DFT results

| compound | symmetry | functional | result |
|---|---|---|---|
| Cu3S3Sc | No. 148 | r2SCAN | mean phonon frequency (Cu) 110 cm-1; mean phonon frequency (Sc) 182 cm-1; mean phonon frequency (S) 259 cm-1 |
| K2MoO2(P2O7) | C2/c | r2SCAN | mean phonon frequency (K) 117 cm-1; mean phonon frequency (Mo) 272 cm-1; mean phonon frequency (P) 637 cm-1; mean phonon frequency (O) 496 cm-1 |
| C6H6Li2O6 | No. 12 | r2SCAN+rVV10 | mean phonon frequency (Li) 406 cm-1; mean phonon frequency (H) 1657 cm-1; mean phonon frequency (C) 893 cm-1; mean phonon frequency (O) 462 cm-1 |
| AgO8Ta3 | No. 72 | r2SCAN | mean phonon frequency (Ag) 74 cm-1; mean phonon frequency (Ta) 181 cm-1; mean phonon frequency (O) 468 cm-1 |
| Rb2LiNiCl6 | P-3m1 | r2SCAN+U+rVV10 | mean phonon frequency 149 cm-1; Debye temperature of the mean phonon frequency 286 K; widest phonon gap 55 cm-1; zero point energy 27.7 meV/atom; isochoric specific heat at 298 K 0.526 J/(g K) |
| LiCaAlN2 | P21/c | r2SCAN | mean phonon frequency (Li) 456 cm-1; mean phonon frequency (Ca) 231 cm-1; mean phonon frequency (Al) 421 cm-1; mean phonon frequency (N) 490 cm-1 |
| BaO4Y2 | No. 62 | r2SCAN | mean phonon frequency (Ba) 112 cm-1; mean phonon frequency (Y) 190 cm-1; mean phonon frequency (O) 358 cm-1 |
| YMgAg | P-62m | r2SCAN | mean phonon frequency (Y) 106 cm-1; mean phonon frequency (Mg) 207 cm-1; mean phonon frequency (Ag) 92 cm-1 |
| Ca6HfO8 | No. 225 | r2SCAN | mean phonon frequency (Ca) 234 cm-1; mean phonon frequency (Hf) 164 cm-1; mean phonon frequency (O) 384 cm-1 |
| ordered NbTe0.5S1.5 | No. 6 | r2SCAN+rVV10 | mean phonon frequency 218 cm-1; Debye temperature of the mean phonon frequency 418 K; widest phonon gap 28 cm-1; zero point energy 40.6 meV/atom; isochoric specific heat at 298 K 0.329 J/(g K) |
| Pa6NpN12 | R-3 | r2SCAN | mean phonon frequency (Pa) 142 cm-1; mean phonon frequency (Np) 165 cm-1; mean phonon frequency (N) 432 cm-1 |
| Ag2BaS4Zr | No. 23 | r2SCAN+rVV10 | mean phonon frequency (Ag) 77 cm-1; mean phonon frequency (Ba) 78 cm-1; mean phonon frequency (Zr) 178 cm-1; mean phonon frequency (S) 223 cm-1 |
| SrCaZnSbP | Cmc21 | r2SCAN+rVV10 | mean phonon frequency (Sr) 113 cm-1; mean phonon frequency (Ca) 149 cm-1; mean phonon frequency (Zn) 143 cm-1; mean phonon frequency (Sb) 107 cm-1; mean phonon frequency (P) 231 cm-1 |
| BaO5Ti2 | No. 5 | r2SCAN | mean phonon frequency (Ba) 104 cm-1; mean phonon frequency (Ti) 320 cm-1; mean phonon frequency (O) 417 cm-1 |